Calculated properties

compound	symmetry	functional	remark	r41 (ionic) [pm/V]	r63 (ionic) [pm/V]
La2MoO6	I-42m, no. 121	r2SCAN meta-GGA	signs depend on the cell's orientation	2.09	2.00